Simulation summary

| Crystal | Symmetry | Theory | Distance to the next valence band [eV] |
|---|---|---|---|
| Na6H5Cl | C2/m, no. 12 | r²SCAN | 0.07 |
| C8H8N2S2 | P21/c | r²SCAN+rVV10 | 0.00 |
| epsilon-Tm2S3 | - | r²SCAN | 0.00 |
| RhNaCs2Cl6 | Fm-3m, no. 225 | r²SCAN+rVV10 | 0.00 |
| Sr2CdSbP | Cmc21 | r²SCAN+rVV10 | 0.17 |
| Rb2Li2GeS4 | C2/c | r²SCAN+rVV10 | 0.01 |
| DyNa3Br6 | R3, no. 146 | r²SCAN+rVV10 | 0.00 |
| Ti3Rb2O7 | P2_1/m, no. 11 | r²SCAN | 0.00 |
| Y2S3 | R-3c, no. 167 | r²SCAN+rVV10 | 0.00 |
| CsCaCuCl4 | P21/m | r²SCAN+rVV10 | 0.03 |
| MgSn2Se4 | C2/m | r²SCAN+rVV10 | 0.58 |
| Ac2NSBr | C2/m, no. 12 | r²SCAN+rVV10 | 0.45 |
| AuRbGeS3 | C2/m, no. 12 | r²SCAN+rVV10 | 0.08 |
| GaMgLiF6 | P4_2nm, no. 102 | r²SCAN | 0.08 |
| PbTl2SiTe4 | I-42m, no. 121 | r²SCAN+rVV10 | 0.07 |
| HgRb2TeS | P2_1/m, no. 11 | r²SCAN+rVV10 | 0.07 |
| K2SeO4 | Fddd, no. 70 | r²SCAN | 0.00 |
| (N2H6)(AsF3)F2 | Ama2 | r²SCAN+rVV10 | 0.10 |
| Pt3P2S8 | P-3m1, no. 164 | r²SCAN+rVV10 | 0.00 |
| RbCaSb | P4/nmm | r²SCAN+rVV10 | 0.04 |
| C6H8N2O2 | P2_1/c, no. 14 | r²SCAN+rVV10 | 0.00 |
| CuSrAs | P6_3/mmc, no. 194 | r²SCAN | 0.00 |
| Tl2TeAt4 | I4/mmm | r²SCAN+rVV10 | 0.58 |
| CdI2-type MgI2 | - | r²SCAN+rVV10 | 0.00 |
| AlZnF5 | Immm, no. 71 | r²SCAN | 0.26 |
| Ca2ZrSnN4 | P2/m | r²SCAN | 0.01 |
| K2BaCr2O8 | R-3m | r²SCAN | 0.06 |
| β-NbO5P | Pnma, no. 62 | r²SCAN | 0.00 |